crystal; space group; method; result
terbium selenide Tb2Se3; Fddd, orthorhombic; r2SCAN+rVV10; "unit cell volume 2301 Å³; number of formula units Z 16"
CaCuO2; P4/mmm; DFT (r2SCAN); volume of the conventional unit cell (4 atoms) 46.49 Å³